ZrPdGe [Pnma] / r2SCAN meta-GGA / shear modulus 82.6 GPa / Young's modulus 212 GPa / Poisson ratio 0.28 / density 8.73 g/cm³ / hydrostatic bulk modulus 161 GPa / universal anisotropy index 0.18
Nb5RhIr4 [P4/mmm] / r2SCAN meta-GGA / unscreened plasma energy of free electrons 7.33 eV / least unscreened plasma energy over polarisations 6.70 eV / lowest plasmon 13.20 eV / sunlight absorbed by an opaque piece 36 % / daylight through a 10 nm film 13 % / width of hyperbolic range 0.00 eV